{"formula": "tetragonal UOTe", "sg": "P4/nmm, No. 129", "xc": "DFT (r2SCAN)", "density [g/cm3]": 10.19, "atomisation energy per atom [eV per atom]": 5.93, "density of states at the Fermi energy [per eV per atom]": 0.23, "observed": "density = 10.55 g/cm³ (tetragonal)"}
{"formula": "rhombohedral NiSn(BO3)2", "sg": "R-3, No. 148", "xc": "DFT (r2SCAN)", "remark": "the magnetic order is undecided", "net magnetic moment μ [μ_B/atom]": 0.00}